Computed values

When CaB6O10 (space group #14) is calculated with r2SCAN, the ∂Eg/∂p is 65.8 meV/GPa, the calculated dE_g/d ln V is -4.56 eV, the calculated dE_g^dir/d ln V is -4.64 eV and the bulk modulus −V(∂P/∂V) is 69.2 GPa.
We ran r²SCAN+rVV10 on Tl4ZrS4 (space group #2) and found that its ∂Eg/∂p is -25.5 meV/GPa, its calculated dE_g/d ln V is 0.71 eV, its calculated dE_g^dir/d ln V is 2.02 eV and its bulk modulus −V(∂P/∂V) is 28.0 GPa.
We ran r²SCAN+U on Ni(SeO3)2 (space group #14) and found that its ∂Eg/∂p is 9.9 meV/GPa, its calculated dE_g/d ln V is -0.44 eV, its calculated dE_g^dir/d ln V is -0.91 eV and its bulk modulus −V(∂P/∂V) is 45.1 GPa.
When Sr2AgO2F (space group #166) is calculated with r2SCAN, the ∂Eg/∂p is 50.3 meV/GPa, the calculated dE_g/d ln V is -2.98 eV, the calculated dE_g^dir/d ln V is -3.84 eV and the bulk modulus −V(∂P/∂V) is 59.3 GPa.